{"compound": "AgF2", "space_group": "I4/mcm", "method": "r2SCAN", "net magnetic moment [μB/formula unit]": 0.00}
{"compound": "SnTeO5", "space_group": "C2221", "method": "r2SCAN", "net magnetic moment [μB/formula unit]": 0.00}
{"compound": "chalcopyrite CuGaSe2", "method": "r2SCAN+rVV10", "net magnetic moment [μB/formula unit]": 0.00}
{"compound": "MnFeTi2O6", "space_group": "R3", "method": "RPBE", "remark": "not the ground state", "net magnetic moment [μB/formula unit]": 8.99}